[Stillinger-Weber (force field)] Cd2 S1 Te4 Zn3 (space group R3m, no. 160): cell volume (hexagonal axes, 30 atoms) = 852.8 Å³
[r2SCAN] Gd1 H3 Lu2 O3 (space group Imm2, no. 44): cell volume = 213.1 Å³, number of atoms in the cell = 18
[WC] Cr3In (space group Pm-3n): cell volume (Z = 2) = 106.3 Å³
[PET-OMat-S (machine-learned potential)] Ni2 W1 (space group Immm, no. 71): cell volume = 74.37 Å³, number of atoms in the cell = 6